Within r²SCAN, Zr3N2 (R-3c, #167) is found to have an interband contribution to ε_2 at 3 eV of 9.7 and an interband contribution to ε_2 at 5 eV of 9.2.
Within r²SCAN, ThHfN2 (R-3m) is found to have a magnetic moment of 0.0 Bohr magnetons per atom.
Within r²SCAN, Nb2B (P4_2/mnm, #136) is found to have a magnetic moment of 0.0 Bohr magnetons per atom.
Within HSE06 + spin-orbit coupling, holes in Zn2MgBaF8 (P-1, #2) is found to have a thermoelectric power at 300 K and a carrier density of 1e+18 cm⁻³ of 722 μV K⁻¹, a thermoelectric power at 300 K and a carrier density of 1e+19 cm⁻³ of 524 μV K⁻¹, a thermoelectric power at 300 K and a carrier density of 1e+20 cm⁻³ of 329 μV K⁻¹ and a thermoelectric power at 300 K and a carrier density of 1e+21 cm⁻³ of 156 μV K⁻¹.
Sr2TiO4 (001) (K2NiF4 type) covered by V (110) was studied in r2SCAN+rVV10, where its interfacial distance equals 2.25 Å.
Within r²SCAN, ZrAu2Ge (P4/mmm, #123) is found to have an interband contribution to ε_2 at 3 eV of 14 and an interband contribution to ε_2 at 5 eV of 8.9.
Within r2SCAN + spin-orbit coupling, electrons in Ag2BaSiSe2S2 (C2, #5) is found to have a (S²σ/τ)_max at T = 300 K subject to abs(S) ≥ 100 μV/K of 2.2 ×10¹⁰ W/(m K² s) and a (S²σ/τ)_max at T = 600 K subject to abs(S) ≥ 100 μV/K of 8.4 ×10¹⁰ W/(m K² s).
V2TaC2 (Immm, #71) was studied in r²SCAN, where its wavenumber of the lowest-lying optical phonon at the Brillouin zone centre (negative if imaginary) equals 144.0 cm⁻¹.
GaFe5 (C2/m, #12) was studied in r²SCAN, where its average volume per atom equals 12 Å³ per atom.
Within r2SCAN+D3(BJ), HfZrVTe6 (Cm) (spins alternating (110) planes) is found to have an average volume per atom of 29 Å³ per atom.
Fe2Rh5Pd (I4/mmm) was studied in r²SCAN, where its Re(ε) at 633 nm equals -21 and its imaginary permittivity ε″ at 633 nm equals 42.
Within r2SCAN+U, Co3NiLa4O12 (P-1, #2) is found to have an rms displacement of La along the a axis at 298 K of 0.074 Å, a b-axis RMS displacement of La at 298 K of 0.070 Å, an rms displacement of La along c at 298 K of 0.071 Å, an rms displacement of Ni along the a axis at 298 K of 0.061 Å, a b-axis RMS displacement of Ni at 298 K of 0.060 Å and an rms displacement of Ni along c at 298 K of 0.060 Å.
Within r²SCAN, Al2GaRuSc3Ge2 (Amm2, #38) is found to have a 4p orbital population per Ge atom (occupied states) of 3.2 and an E_F-referenced center of mass of the occupied Ge 4p partial DOS of -3.18 eV.
Within r2SCAN + spin-orbit coupling, Sc3Ni8Pd (R3m) is found to have a spin-only saturation magnetization μ₀M_s of 0.13 T.
a CaSb2O6 (10-12)/t-ZrO2 (100) heterostructure, fit 2 was studied in r2SCAN+rVV10 with HSE06 band edges, where its valence band step from ZrO2 to CaSb2O6 equals -0.826 eV and its conduction band step from ZrO2 to CaSb2O6 equals -1.71 eV.
Sn2Sc6B (Fm-3m, #225) was studied in r²SCAN, where its modulus of rigidity equals 47 GPa and its E-modulus equals 116 GPa.